DFT results

- defect chalcopyrite ZnAl2Te4, temperature: 300, mass of: Al, mass: 69.7: Boltzmann equation in r2SCAN+rVV10, with Al's mass set to 69.7 directionally averaged κL at room temperature from the r2SCAN phonon BTE with one element's mass altered 6.03 W m⁻¹ K⁻¹, maximum directional κL at room temperature from the r2SCAN phonon Boltzmann transport equation with one element's mass modified 6.62 W m⁻¹ K⁻¹, lowest directional κL at room temperature (r2SCAN, phonon BTE, mass of one element altered) 5.74 W m⁻¹ K⁻¹, ratio of maximum to minimum directional lattice thermal conductivity at room temperature from the Boltzmann transport equation with r2SCAN and an altered atomic mass for one element 1.15, r2SCAN BTE isotope-pure κph at room temperature, averaged over directions, with one element assigned a different mass 6.16 W m⁻¹ K⁻¹, average frequency-normalised phonon broadening at room temperature from Boltzmann transport in r2SCAN with a modified mass for one element 0.80 %